Q: What does OFR2 give for PtRh in P4/mmm?
A: The mean atomic volume is 14.3 A^3/atom.